Simulation summary

Task: estimate the PBEsol result for Ba2TaSnO6 (P4/mmm) (+1.5% [110] uniaxial strain, lateral dimensions fixed).
Answer: lowest optical phonon at the zone centre (negative if imaginary) -70.41 cm⁻¹

Q: What does LDA give for Ta3W (Fm-3m) (with the lattice vectors of V3W)?
A: The lowest optical phonon at the zone centre (negative if imaginary) is 223.2 cm⁻¹.